First-principles data

the study of adsorption in HSE06+D4 (starting from r2SCAN+rVV10's structures) gives the (001) HgBaSe₂ surface (Pnma) an adsorption energy of O by HSE06+D4 of 1.81 eV, an adsorption energy of S by HSE06+D4 of 0.33 eV and an adsorption energy of O less that of S by HSE06+D4 of 1.48 eV.